Computed values

Q: What does r2SCAN give for Zr<sub>2</sub>ReTc<sub>3</sub> (Cmcm, No. 63)?
A: The volume is 17.1 Å³ per atom.

Q: What does r2SCAN give for CsIr<sub>2</sub>GeSi (I4mm, No. 107)?
A: The volume is 24.6 Å³ per atom.

Q: What does r2SCAN give for IrPt<sub>2</sub>B<sub>2</sub> (P6<sub>3</sub>/mmc, No. 194)?
A: The volume is 12.0 Å³ per atom.

Q: What does HSE06+D3 give for CdI2-type titanium dibromide?
A: The volume is 25.3 Å³ per atom.

Task: estimate the r2SCAN+rVV10 result for NHF6 (#160).
Answer: volume 12.2 Å³ per atom

Q: What does r2SCAN+rVV10 give for cesium tetrahydroaluminate (I4<sub>1</sub>/amd, No. 141)?
A: The volume is 18.3 Å³ per atom.

Task: estimate the r2SCAN+rVV10 result for Li3NH(NH2) (Pm).
Answer: volume 8.0 Å³ per atom

Q: What does PBE give for Ta<sub>3</sub>GeC (Pnma, No. 62) (spin-paired calculation)?
A: The volume is 14.8 Å³ per atom.

Q: What does LDA give for half-Heusler ScNiSb (F-43m, No. 216)?
A: The volume is 17.6 Å³ per atom.

Q: What does r2SCAN+rVV10 give for TlInCl<sub>2</sub> (Pmmn, No. 59)?
A: The volume is 29.1 Å³ per atom.

Task: estimate the r2SCAN result for Be3B2O6 (C2).
Answer: volume 6.9 Å³ per atom

Task: estimate the r2SCAN+rVV10 result for Rb<sub>2</sub>Co<sub>3</sub>Se<sub>4</sub> (Ibam, No. 72).
Answer: volume 25.1 Å³ per atom